DFT results

Compound; Space group; Case; Theory; Remark; Result
Ag5BiF8; I-4m2; electrons; r²SCAN+SOC; -; "thermopower S with 1e+18 carriers/cm³ at 900 K -707 μV/K; thermopower S with 1e+19 carriers/cm³ at 900 K -508 μV/K; thermopower S with 1e+20 carriers/cm³ at 900 K -311 μV/K; thermopower S with 1e+21 carriers/cm³ at 900 K -126 μV/K"
CaZnPb; P63mc; electrons; r²SCAN+SOC; The undoped crystal's own electrons and holes change the coefficient by 10 μV/K or more up to 10²¹ per cm³ at 300 K, up to 10²¹ at 600 K and up to 10²¹ at 900 K, and the second set's often at heavier doping and lower temperature too. Those values hang on the overlap, and on giving electrons and holes the same relaxation time. r2SCAN can close a real gap. HSE06 gives these bands no gap; "thermopower S with 1e+18 carriers/cm³ at 900 K -66 μV/K; thermopower S with 1e+19 carriers/cm³ at 900 K -67 μV/K; thermopower S with 1e+20 carriers/cm³ at 900 K -70 μV/K; thermopower S with 1e+21 carriers/cm³ at 900 K -71 μV/K"
Na2O; Fm-3m; electrons; HSE06+SOC; -; "thermopower S with 1e+18 carriers/cm³ at 900 K -511 μV/K; thermopower S with 1e+19 carriers/cm³ at 900 K -315 μV/K; thermopower S with 1e+20 carriers/cm³ at 900 K -138 μV/K"
CuHfS4Sc; No. 74; mobile holes (h⁺); HSE06+SOC; -; "thermopower S with 1e+18 carriers/cm³ at 900 K 580 μV/K; thermopower S with 1e+19 carriers/cm³ at 900 K 484 μV/K; thermopower S with 1e+20 carriers/cm³ at 900 K 292 μV/K; thermopower S with 1e+21 carriers/cm³ at 900 K 122 μV/K"
CuHoPb; No. 186; electrons in the conduction band; hybrid DFT (HSE06); -; "thermopower S with 1e+18 carriers/cm³ at 900 K -26 μV/K; thermopower S with 1e+19 carriers/cm³ at 900 K -26 μV/K; thermopower S with 1e+20 carriers/cm³ at 900 K -27 μV/K; thermopower S with 1e+21 carriers/cm³ at 900 K -30 μV/K"
Cd5Se4Te; No. 156; mobile holes (h⁺); HSE06+SOC; -; "thermopower S with 1e+18 carriers/cm³ at 900 K 243 μV/K; thermopower S with 1e+19 carriers/cm³ at 900 K 279 μV/K; thermopower S with 1e+20 carriers/cm³ at 900 K 118 μV/K"
BaO3Sr2; No. 164; electrons in the conduction band; r²SCAN+SOC; -; "thermopower S with 1e+18 carriers/cm³ at 900 K -668 μV/K; thermopower S with 1e+19 carriers/cm³ at 900 K -470 μV/K; thermopower S with 1e+20 carriers/cm³ at 900 K -275 μV/K; thermopower S with 1e+21 carriers/cm³ at 900 K -105 μV/K"
VO(PO4); P4/n; electrons; HSE06+SOC; -; "thermopower S with 1e+18 carriers/cm³ at 900 K -823 μV/K; thermopower S with 1e+19 carriers/cm³ at 900 K -624 μV/K; thermopower S with 1e+20 carriers/cm³ at 900 K -426 μV/K; thermopower S with 1e+21 carriers/cm³ at 900 K -230 μV/K"
L12 Al3Lu; No. 221; electrons in the conduction band; HSE06+SOC; -; "thermopower S with 1e+18 carriers/cm³ at 900 K 1 μV/K; thermopower S with 1e+19 carriers/cm³ at 900 K 1 μV/K; thermopower S with 1e+20 carriers/cm³ at 900 K 1 μV/K; thermopower S with 1e+21 carriers/cm³ at 900 K 1 μV/K"
FO3SeY; No. 11; mobile holes (h⁺); HSE06+SOC; -; "thermopower S with 1e+18 carriers/cm³ at 900 K 787 μV/K; thermopower S with 1e+19 carriers/cm³ at 900 K 589 μV/K; thermopower S with 1e+20 carriers/cm³ at 900 K 390 μV/K; thermopower S with 1e+21 carriers/cm³ at 900 K 194 μV/K"
Ge5Si11; No. 1; electrons in the conduction band; HSE06+SOC; -; "thermopower S with 1e+18 carriers/cm³ at 900 K -608 μV/K; thermopower S with 1e+19 carriers/cm³ at 900 K -443 μV/K; thermopower S with 1e+20 carriers/cm³ at 900 K -251 μV/K; thermopower S with 1e+21 carriers/cm³ at 900 K -94 μV/K"
AgMg2InTe4; I-42m; electrons; HSE06+SOC; -; "thermopower S with 1e+18 carriers/cm³ at 900 K -459 μV/K; thermopower S with 1e+19 carriers/cm³ at 900 K -274 μV/K; thermopower S with 1e+20 carriers/cm³ at 900 K -152 μV/K"